DFT results

r2SCAN gives Li2PtGa in F-43m a modulus of elasticity in shear of 35.8 GPa, a Young's modulus of elasticity of 95.0 GPa, a Poisson's coefficient ν of 0.33, a ρ of 8.51 g/cc, a K of 92.3 GPa and a universal anisotropic index of 3.5.